DFT results

## MgZrZn₂ (Amm2, No. 38)
GGA-PBEsol results
volume: 17.6 Å³ per atom

## Li2PbGeSe3S (Cm)
r²SCAN results
remark: doubtful
hole mass (harmonic mean over directions): 0.601 m_e